Calculated properties

InCuZr4N2 (space group P-6m2, hexagonal) was studied in r²SCAN, where its nearest-neighbour bond length d(Zr–N) equals 2.27 Å, its nearest-neighbour bond length d(Zr–Cu) equals 2.81 Å and its nearest-neighbour bond length d(Zr–In) equals 3.12 Å.
P63/mmc Zn(0001) deposited on R-3 CaSnO3(0001) was studied in r²SCAN+rVV10, where its shortest interatomic distance across the interface equals 2.67 Å and its dipole-induced potential shift at the interface equals 2.58 eV.
CsNiPO4·6H2O (space group F-43m, cubic) was studied in r²SCAN+U, where its density-of-states mass of conduction electrons equals 6.0 m₀, its effective density of states in the conduction band at 300 K equals 3.7e+20 cm^-3, its E(next same-spin CB) − E(lowest CB) equals 0.06 eV, its separation between the spin-up and spin-down conduction band minima equals 0.17 eV, its hole eff. mass equals 16 m₀ and its valence-band density-of-states effective mass equals 14 m₀.
C17H11N3O3 (space group P21, monoclinic) was studied in r²SCAN+rVV10 shifted to the HSE06 gap, where its long-wavelength refractive index equals 1.97, its clamped-ion dielectric permittivity ε(∞) equals 3.88, its n(589 nm) equals 2.13, its birefringence in the long-wavelength limit equals 0.626, its birefringence value (Δn) at λ = 589 nm equals 0.891 and its direct absorption onset at α = 1 μm⁻¹ equals 2.73 eV.
SnTi2 (space group P63/mmc, hexagonal) (P = 12 GPa) was studied in r²SCAN, where its theoretical VBM–CBM gap equals 0.00 eV.
Within r²SCAN+rVV10, a neutral carbon interstitial in HfMnAs2 (space group P-3m1, trigonal) (32-atom host supercell) (remark: doubtful) is found to have a total spin magnetic moment of the cell of 32.48 μ_B.
Within r²SCAN, ZrMo3O8 (space group P-3m1) is found to have an EST (electron) of 0.08 eV and a self-trapped electron level depth of 0.64 eV.
Cu4ZrY (space group Pmmm, orthorhombic) was studied in r²SCAN, where its unscreened plasma energy of the conduction electrons equals 4.59 eV, its smallest eigenvalue of the unscreened plasma frequency tensor equals 4.41 eV, its energy of the lowest plasmon mode equals 13.20 eV, its −ε′/ε″ (633 nm) equals 1.2, its solar absorptance αs (opaque) equals 32 % and its visible transmittance T_vis at a film thickness of 10 nm equals 38 %.
CrSrAtO6 (space group P312, trigonal) was studied in r²SCAN, where its E_hull equals 194 meV atom⁻¹, its mass density equals 5.70 g/cm³ and its formation energy with SOC equals -1.532 eV per atom.
Tantalum-site manganese in B-tantalum(V) oxide (space group C2/c, monoclinic) was studied in r²SCAN with HSE06 band edges, where its number of unpaired electrons per defect of charge +1 equals 3, its number of unpaired electrons per defect of charge 0 equals 2, its number of unpaired electrons per defect of charge -1 equals 3, its number of unpaired electrons per defect of charge -2 equals 4 and its number of unpaired electrons per defect of charge -3 equals 5.
Within r²SCAN, dilute-limit As incorporation in Ir2B (space group P63/mmc, hexagonal) is found to have a solution energy of As on the Ir site of 2.03 eV, a heat of solution of arsenic on the iridium sublattice at the solubility limit of 2.87 eV and a relaxation volume of As on the Ir site of 3.3 Å³.
Within r²SCAN, Sn migration by the vacancy mechanism in GaAs (space group F-43m) (zinc-blende, on Ga's site, paired with a vacancy of Ga, charge -2) is found to have a migration barrier in all three dimensions of 2.17 eV and a highest saddle-point energy for solute jumps of 1.91 eV.
Conduction electrons in GaMgN (space group P4/nmm, tetragonal) was studied in r²SCAN+SOC (remark: The undoped crystal's own electrons and holes change the coefficient by 10 μV/K or more up to 10²¹ per cm³ at 300 K, up to 10²¹ at 600 K and up to 10²¹ at 900 K, and the second set's often at heavier doping and lower temperature too. Those values hang on the overlap, and on giving electrons and holes the same relaxation time. r2SCAN can close a real gap), where its maximum PF/τ at 300 K equals 0.71 ×10¹⁰ W/(m K² s), its maximum PF/τ at 600 K equals 1.2 ×10¹⁰ W/(m K² s) and its maximum PF/τ at 900 K equals 2.7 ×10¹⁰ W/(m K² s).
Within r²SCAN+rVV10 shifted to the HSE06 gap, PaLi3Br8 (space group R-3m, rhombohedral) is found to have a long-wavelength refractive index of 1.93, a clamped-ion dielectric permittivity ε(∞) of 3.72, a n(589 nm) of 2.02, a birefringence in the long-wavelength limit of 0.019, a birefringence value (Δn) at λ = 589 nm of 0.038 and a direct absorption onset at α = 1 μm⁻¹ of 2.64 eV.
Within r²SCAN, AgMg7 (space group Fm-3m, cubic) is found to have an electronic DOS at the Fermi energy of 0.46 per eV per atom.
Within r²SCAN+rVV10 shifted to the HSE06 gap, SnCrSe3 (space group R-3, rhombohedral) is found to have a long-wavelength refractive index of 3.33, a clamped-ion dielectric permittivity ε(∞) of 11.1, a n(589 nm) of 3.94, a birefringence in the long-wavelength limit of 0.424, a birefringence value (Δn) at λ = 589 nm of 0.122 and a direct absorption onset at α = 1 μm⁻¹ of 1.46 eV.
Sr2Rh4GaAs3 (space group P-4m2) was studied in r²SCAN, where its bare plasma frequency ωpl equals 3.47 eV, its Fermi velocity vF (rms) equals 4.15 ×10⁵ m/s, its interconnect figure of merit ρλ equals 18.4 ×10⁻¹⁶ Ω m², its ħω_p,min equals 2.71 eV, its Drude plasma energy (maximum over directions) equals 3.80 eV and its resistivity × MFP along the best axis equals 15.5 ×10⁻¹⁶ Ω m².
Within PBEsol+D3(BJ), the AgKSe(100) surface (space group P4/nmm, tetragonal) (slab thickness = 8.9 Å) is found to have a surface ionisation energy of 3.34 eV.
chromium antimony triselenide (space group P21/m, monoclinic) was studied in r²SCAN+SOC, where its μ_orb of Sb (spins ∥ [2 0 −1]) equals -0.001 μ_B and its μ_orb of Sb (spins ∥ [101]) equals -0.003 μ_B.
Bi3Y6SbAs2 (space group C2/m, monoclinic) was studied in HSE06, where its theoretical VBM–CBM gap equals 0.00 eV.
Within r²SCAN, RuLi3O4 (space group P2/c, monoclinic) is found to have an isochoric specific heat capacity (298 K) of 0.809 J/g·K.
Ni2La2Ca (space group P4/mbm, tetragonal) was studied in r²SCAN, where its size of the La NMR quadrupolar coupling CQ equals 37.6 MHz, its highest La NQR frequency equals 8.04 MHz, its electric field gradient (EFG) Vzz at nickel nuclei equals -3.50 ×10²¹ V/m², its electric field gradient asymmetry η at the nickel nucleus equals 0.23, its size of the Ni NMR quadrupolar coupling CQ equals 13.7 MHz and its highest Ni NQR frequency equals 6.92 MHz.
FeCdTl2Cl6 (space group P4mm, tetragonal) was studied in r²SCAN+U+rVV10, where its hole effective mass mh* in the (001) plane equals 15 m₀ and its m*h,∥c equals 16 m₀.
Within rVV10, Nb2CSe2 (space group C2/m, monoclinic) is found to have a density of electronic states g(E) within roughly 0.4 eV on either side of the Fermi level of 0.266 states/eV per atom.
Within r²SCAN, Fe2P-type Pt2Ge is found to have a lightness (L*) of 81, a color coordinate a* of -2, a b* value of 3 and a colour coordinate C* (CIELAB) of 3.
Within r²SCAN+rVV10, Sn4PdS3 (space group Pm, monoclinic) is found to have an absorptive part of the interband relative permittivity at 0.5 eV of 12, an absorptive part of the interband relative permittivity at 0.75 eV of 8.9, an absorptive part of the interband relative permittivity at 1 eV of 11, an absorptive part of the interband relative permittivity at 1.25 eV of 10, an absorptive part of the interband relative permittivity at 1.5 eV of 17 and an absorptive part of the interband relative permittivity at 2 eV of 18.
the Rb2Te5(001) surface (space group C2/m, monoclinic) (slab thickness = 15.3 Å) was studied in PBEsol, where its γ_surf equals 0.19 J m⁻².
Pt2RuMg8 (space group Immm, orthorhombic) was studied in r²SCAN, where its absorptive part of the interband relative permittivity at 3 eV equals 12 and its absorptive part of the interband relative permittivity at 5 eV equals 4.6.
Within r²SCAN, ZnAuMg2 (space group P4/mmm, tetragonal) is found to have a bare plasma frequency ωpl of 8.20 eV, a Fermi velocity vF (rms) of 12.6 ×10⁵ m/s, an interconnect figure of merit ρλ of 9.67 ×10⁻¹⁶ Ω m², a ħω_p,min of 8.18 eV, a Drude plasma energy (maximum over directions) of 8.25 eV and a resistivity × MFP along the best axis of 9.53 ×10⁻¹⁶ Ω m².
ScMoP3O12 (space group R-3, rhombohedral) was studied in r²SCAN, where its shear modulus of elasticity equals 39 GPa and its elastic modulus equals 95 GPa.
TlNa3I4 (space group Cmmm, orthorhombic) was studied in PET-MAD-S 1.6+D3(BJ) (machine-learned potential), where its GH equals 8.65 GPa, its aggregate Young's modulus Y (VRH) equals 22.50 GPa, its polycrystalline Poisson's ratio ν (Hill average) equals 0.301, its longitudinal sound velocity vl (polycrystalline) equals 2.554 km/s, its transverse wave speed cT in a polycrystalline solid equals 1.363 km/s and its elastic-constant Debye temperature TD equals 138.8 K.
Within r²SCAN, Cr3CoIr4 (space group I4/mmm) is found to have an E_form of -0.20 eV per atom.